Computed values

DFT-r2SCAN gives NiYbH₃ (#221) a mean atoms-in-molecules (AIM) charge on Yb of 1.47 e, a mean atoms-in-molecules (AIM) charge on Ni of -0.06 e and a mean atoms-in-molecules (AIM) charge on H of -0.47 e.

DFT-r2SCAN gives Sc4NSe3 (Cmmm) a DOS at E_F of 0.43 per eV per atom.

r²SCAN+rVV10 shifted to the HSE06 gap predicts that Y₂SiI₂ (#166) has a calculated blueshift of the absorption onset from the bandgap of 0.45 eV, an absorption threshold for vertical transitions at α = 10 μm⁻¹ of 0.94 eV and an ideal solar cell efficiency for a 0.5 μm thick absorber with direct absorption only of 9.6 %.

DFT-r2SCAN predicts that In₅Pd₂Ti₄ (#10) has a calculated band-gap energy of 0.00 eV.

r²SCAN+rVV10 gives ZnK₄P₂ (#166) an energy separation ΔE to the next valence band of 0.00 eV.

DFT-r2SCAN gives FeB-type TiSi (Pnma) (+0.5% biaxial strain in the (001) plane) a lowest q = 0 optical phonon frequency ν_opt (minus sign if imaginary) of 174.2 1/cm.

r²SCAN+U gives VCoAsO₆ (#163) a bulk/shear modulus ratio of 2.25, a longitudinal speed of sound of 7.00 km s⁻¹, a transverse wave speed c_T of 3.70 km s⁻¹, an average speed of sound of 4.14 km s⁻¹, a Debye temperature T_D of 571 K and a κ_L,min of 1.7 W m⁻¹ K⁻¹.

r²SCAN+U+rVV10 gives VSnTlI₆ (#149) a Néel temperature of 185 K, a mean-field critical temperature of 374 K, a Curie–Weiss temperature of 374 K and a magnon bandwidth W of 145 meV.

r²SCAN+U predicts that the (112̄0) face of Mn₂Sb₂O₇ (#144) has a γ_surf of 1.24 J m-2.

DFT-r2SCAN gives Cu₂ZrSc (#123) a hyperbolic bandwidth of 0.00 eV and an interband ε_2 averaged over 800–2500 nm of 38.

DFT-r2SCAN predicts that PtSe (#84) (temperature: 300) has a max. principal κ_L (300 K, BTE, r2SCAN) of 18.12 W m⁻¹ K⁻¹, an average lattice thermal conductivity κ_L at room temperature without isotope scattering (Boltzmann transport equation, r2SCAN) of 17.20 W m⁻¹ K⁻¹, a proportion of the scattering of heat-conducting phonons due to four-phonon processes at room temperature with the r²SCAN meta-GGA of 13 %, a phonon mean free path at 50% cumulative lattice thermal conductivity at room temperature (BTE, r2SCAN) of 207.4 nm, a BTE-calculated LTC along the a axis at room temperature using r2SCAN of 18.12 W m⁻¹ K⁻¹ and a component of the lattice thermal conductivity tensor along b at room temperature (DFT-r2SCAN, BTE) of 18.12 W m⁻¹ K⁻¹.

r²SCAN+rVV10 predicts that R3m BaTiO3(11-20) on P63/mmc CaIn2P2(10-10) has a W_sep of 0.51 J m-2, a shortest film–substrate distance of 2.20 Å and an interfacial dipole of -0.30 eV.